BeHgTe2 (P-4m2), point defect H_i
functional: r²SCAN+rVV10, against HSE06's band edges
donor energy level below the bottom of the conduction band: 0.66 eV
acceptor transition level relative to the valence band maximum: 0.55 eV
trap depth of the deepest defect level, relative to the nearest band edge: 0.55 eV
E_f(H_i⁺, EF = E_VBM): 1.40 eV

Zn2TiO4 (Pnma), interstitial H
functional: r²SCAN, against HSE06's band edges
donor energy level below the bottom of the conduction band: 1.09 eV
trap depth of the deepest defect level, relative to the nearest band edge: 1.09 eV
formation energy of interstitial H⁺ with the Fermi level at the valence band maximum (H2 gas reference): -2.20 eV